Computed values

[DFT-r2SCAN] Ba3 Cr2 H18 Mn1 Ru3 (Cc): calculated band gap = 0.89 eV
[DFT-HSE06] gallium fluoride (R-3m): calculated band gap = 6.99 eV; vs lab value: GaF3 (rhombohedral, R-3c): band gap = 9.6 eV